Task: estimate the r²SCAN result for O7 Si2 Sn2 Tl2 [P-3m1, trigonal].
Answer: formation energy from the elements -2.06 eV/atom